| Compound | Symmetry | Method | Result |
|---|---|---|---|
| LiSnN | P63mc | HSE06 | cell volume V 90.30 Å³; number of atoms in the cell 6 |
| BaPd2Au | R-3m, no. 166 | r2SCAN | cell volume V (hexagonal axes, Z = 3) 296.5 Å³; volume per atom 24.71 Å³ |
| PdPtAgZn | I4/mmm, no. 139 | r2SCAN+SOC | cell volume V (16 atoms) 240.8 Å³; volume per atom 15.05 Å³ |
| Ac4N2Se2S | C2/m, no. 12 | r2SCAN+rVV10 | cell volume V (18 atoms) 483.3 Å³ |